Computed values

Formula	Space group	Functional	Gain of a spin spiral over the lowest collinear order [meV per magnetic atom]	Angle from collinear of the spiral's nearest spins that turn [°]	Twist of the spin spiral [° per nm]
orthorhombic Cu2In2O5	No. 33	r2SCAN+U	0.0	0.00	0